rev-vdW-DF2 gives Al2InN3 (P-3m1) (under 12 GPa pressure) an atomic volume of 9.4 Å³/atom.
r2SCAN predicts that Pd3W (I4/mmm) has a lattice parameter a of 3.848 angstrom, a unit-cell edge length c of 7.980 angstrom, a crystal density of 14.14 g cm⁻³, an avg. NN distance r_NN of 2.721 angstrom, a smallest first-neighbour distance of palladium of 2.721 angstrom and a longest Pd bond length in the first coordination shell of 2.772 angstrom.
r2SCAN gives Fe6ZrGe6 (P6/mmm) an EFG tensor eigenvalue V_zz for Zr of -3.37 ×10²¹ V/m², a zirconium electric field gradient (EFG) asymmetry parameter of 0.00, an absolute value of the nuclear quadrupole coupling constant of zirconium of 14.3 MHz, a maximum zirconium nuclear quadrupole resonance (NQR) frequency of 4.30 MHz, an EFG tensor eigenvalue V_zz for Fe of -3.01 ×10²¹ V/m² and an iron electric field gradient (EFG) asymmetry parameter of 0.88.
r²SCAN+rVV10 gives Al2Ba3P4 (C2/c) an EFG tensor eigenvalue V_zz for Al of -0.30 ×10²¹ V/m², an aluminum electric field gradient (EFG) asymmetry parameter of 0.63, an absolute value of the nuclear quadrupole coupling constant of aluminum of 1.07 MHz and a maximum aluminum nuclear quadrupole resonance (NQR) frequency of 0.300 MHz.